Calculated properties

CdSiPSb in I212121 by DFT (r2SCAN) => unit-cell volume (16 atoms) 407.8 Å³, volume per atom 25.49 Å³
TeAsBr in P3m1 by PET-MAD-S 1.6+D3(BJ) (machine-learned potential) => conventional cell volume (Z = 1) 86.77 Å³
CsCuZrS3 in Cmcm by DFT (PBE) => unit cell volume (24 atoms) 587.5 Å³
K2AgPO4 in I-42m by DFT (PBEsol) => volume of the unit cell 262.6 Å³, number of atoms in the cell 16
NbAu in P4/mmm by vdW-DF-C09 => unit cell volume (2 atoms) 34.16 Å³
WMo in P4/nmm by DFT (PBEsol) => unit cell volume 62.12 Å³, number of formula units Z 2, volume per atom 15.53 Å³
Be3AlAsTe3 in P3m1 by r2SCAN+rVV10 => cell volume (8 atoms) 181.0 Å³
WPt2 in Immm by DFT (r2SCAN) => cell volume (6 atoms) 91.02 Å³
manganese monoselenide in I-4m2 by DFT-LDA => cell volume (4 atoms) 85.93 Å³
Ba2AgAl in P21/m by DFT (r2SCAN) => volume of the unit cell 296.2 Å³, number of atoms in the cell 8
V2ZnC in P63/mmc by DFT (r2SCAN) => volume of the conventional unit cell 94.32 Å³, number of formula units Z 2, volume per atom 11.79 Å³
thallium thiogallate in I222 by MACE-MPA-0 (machine-learned potential) => cell volume V 396.0 Å³, number of formula units Z 4